{"formula": "Ba2Hg(BO3)2", "sg": "C2/m", "xc": "r²SCAN", "conduction-band density-of-states effective mass [m₀]": 0.62, "NC (300 K) [per cm³]": 1.2e+19, "CB1–CB2 separation [eV]": 2.67, "hole mass [m₀]": 1.4, "hole DOS mass mdh [m₀]": 5.1, "VB effective density of states at 300 K [per cm³]": 2.9e+20}
{"formula": "triclinic AlCl7Se", "sg": "P1", "xc": "r²SCAN+rVV10", "conduction-band density-of-states effective mass [m₀]": 12, "NC (300 K) [per cm³]": 1.1e+21, "CB1–CB2 separation [eV]": 0.02, "hole mass [m₀]": 33, "hole DOS mass mdh [m₀]": 20, "VB effective density of states at 300 K [per cm³]": 2.3e+21}